Computed values

| Compound | Symmetry | Functional | Result |
|---|---|---|---|
| Li₃(NH₂)₂I | Cmc2₁ | DFT-r2SCAN | volume of the unit cell (80 atoms) 1006 Å³; volume per atom 12.58 Å³ |
| In₂PS | P2/m | DFT-r2SCAN | volume of the unit cell 227.2 Å³; number of atoms in the cell 8 |
| Y₅ScAs₃Te₃ | Cm | DFT-r2SCAN | volume of the unit cell 632.5 Å³; number of formula units Z 2 |
| FeCoMn | Pnma | PET-OMat-S (machine-learned potential) | volume of the unit cell (Z = 4) 124.0 Å³ |